DFT results

monoclinic RbNaH2O2 (Pm) was studied in r²SCAN+D3(BJ), where its volume of the unit cell (6 atoms) equals 93.12 Å³.

orthorhombic SiGe (Imm2) was studied in Tersoff (force field), where its cell volume V (12 atoms) equals 255.3 Å³.

Within DFT-r2SCAN, tetragonal PbZrO4 (I4_1/a) is found to have a cell volume V of 292.3 Å³ and a number of atoms in the cell of 24.

β-cristobalite silicon dioxide (I-42d) was studied in PET-MAD-S 1.6+D3(BJ) (machine-learned potential), where its cell volume equals 175.3 Å³ and its number of atoms in the cell equals 12.

orthorhombic In3PAs2 (Pmm2) was studied in DFT-r2SCAN, where its cell volume V equals 330.5 Å³ and its number of formula units Z equals 2.

Within MACE-MPA-0 (machine-learned potential), HfSe2 (P21/c) is found to have a cell volume V (Z = 4) of 275.5 Å³.

Within DFT-r2SCAN, orthorhombic Ag2POF5 (Imm2) is found to have a unit cell volume (18 atoms) of 285.6 Å³ and a volume per atom of 15.87 Å³.

monoclinic Ga4Al2PSb5 (Cm) was studied in DFT-PBEsol, where its unit-cell volume (Z = 2) equals 655.9 Å³.

monoclinic SnSi3O8 (P2) was studied in rigid-ion Morse (force field) (remark: doubtful: it relaxed to a cell whose proportions differ from the given one's by over 8%), where its conventional cell volume (12 atoms) equals 114.6 Å³ and its volume per atom equals 9.552 Å³.

Within SevenNet-l3i5 (machine-learned potential), monoclinic Pb2SnBeTe4 (C2/m) is found to have a volume of the conventional unit cell of 498.7 Å³ and a number of formula units Z of 2.

Within PET-MAD-S 1.6 (machine-learned potential), monoclinic MgHgSe2 (Cm) is found to have a unit cell volume of 447.7 Å³ and a number of atoms in the cell of 16.

Within DFT-r2SCAN, hexagonal ZnMoN2 (P-6m2) is found to have a unit cell volume (4 atoms) of 45.56 Å³ and a volume per atom of 11.39 Å³.

Within PET-OMat-S (machine-learned potential), monoclinic Zr2Ta2NbFe (C2/m) is found to have a volume of the conventional unit cell of 225.5 Å³, a number of formula units Z of 2 and a volume per atom of 18.79 Å³.

rhombohedral CuInTiO4 (R3m) was studied in DFT-r2SCAN, where its conventional cell volume (hexagonal axes, Z = 3) equals 276.2 Å³ and its volume per atom equals 13.15 Å³.

rhombohedral Ga5P2As3 (R3m) was studied in DFT-r2SCAN, where its unit cell volume (hexagonal axes) equals 651.6 Å³ and its number of atoms in the cell equals 30.

Within vdW-DF-C09, tetragonal Cu3AsSe4 (I-42m) is found to have a conventional cell volume of 354.1 Å³ and a number of atoms in the cell of 16.

Within r²SCAN+rVV10, trigonal Sn2ZrS3Te3 (P3m1) is found to have a volume of the conventional unit cell of 247.5 Å³ and a number of formula units Z of 1.

Within DFT-r2SCAN, NaTlS2 (Fdd2) is found to have a cell volume (32 atoms) of 774.4 Å³.

Within DFT-PBE, Ca2PtSn (Fm-3m) is found to have a unit-cell volume (16 atoms) of 392.8 Å³.

Within r²SCAN+D3(BJ), orthorhombic Mg3Te2Se (Immm) is found to have a unit cell volume of 286.2 Å³, a number of formula units Z of 2 and a volume per atom of 23.85 Å³.

Within r²SCAN0, rhombohedral potassium iodate is found to have a unit cell volume (hexagonal axes) of 264.8 Å³ and a number of atoms in the cell of 15.

Within HSE06+D3, orthorhombic (CF4)(SF4) (Cmc2_1) is found to have a cell volume (Z = 4) of 657.6 Å³.

orthorhombic Y3Ni5Si (Imma) was studied in DFT-r2SCAN, where its unit cell volume equals 586.1 Å³ and its number of formula units Z equals 4.

monoclinic Ba2Cu2Cd2S5 (C2/m) was studied in DFT-HSE06, where its unit cell volume equals 514.6 Å³, its number of formula units Z equals 2 and its volume per atom equals 23.39 Å³.

Within r²SCAN+rVV10, tetragonal CsMg2BiTe (I4mm) is found to have a cell volume V of 353.2 Å³, a number of formula units Z of 2 and a volume per atom of 35.32 Å³.

Within DFT-PBE, tetragonal sodium fluoroborate (I-42m) is found to have a conventional cell volume (Z = 2) of 152.0 Å³ and a volume per atom of 12.67 Å³.

Within DFT-PBE, trigonal MgHg2N2 (P-3m1) is found to have a unit cell volume of 73.44 Å³ and a number of atoms in the cell of 5.

trigonal ZrNb2N3 (P-3m1) was studied in DFT-PBEsol, where its unit cell volume equals 65.35 Å³, its number of formula units Z equals 1 and its volume per atom equals 10.89 Å³.

Within DFT-PBE, cubic titanium(III) fluoride (Pm-3m) is found to have a volume of the conventional unit cell (Z = 1) of 61.59 Å³ and a volume per atom of 15.40 Å³.

Sc2IrNi2Pt (C2/m) was studied in PET-OMat-S (machine-learned potential), where its unit-cell volume (Z = 2) equals 184.9 Å³ and its volume per atom equals 15.41 Å³.

Within DFT-PBEsol, hexagonal RuMoP (P-62m) is found to have a cell volume (9 atoms) of 120.6 Å³ and a volume per atom of 13.40 Å³.

tetragonal NaAgSe (P4/nmm) was studied in DFT-r2SCAN, where its unit cell volume equals 130.1 Å³ and its number of formula units Z equals 2.